Formula & Space group & Functional & Remark & Result \\
\hline
CdZn$_{5}$SSe$_{5}$ & Cm, no. 8 & LDA & - & cell volume 531.5 Å³; number of atoms in the cell 24 \\
manganese disilicide & P6$_{4}$22, no. 181 & HSE06 & doubtful: the run may have ended in a false, metastable or unconverged electronic or spin state & unit cell volume (9 atoms) 102.7 Å³ \\
ZnAg$_2$GeS$_4$ & I$\bar{4}$2m, tetragonal & LDA & - & unit-cell volume (Z = 2) 322.7 Å³; volume per atom 20.17 Å³ \\
RaSrCaFeSe$_{6}$ & F$\bar{4}$3m, no. 216 & PBEsol+U & - & unit cell volume (40 atoms) 1089 Å³; volume per atom 27.22 Å³ \\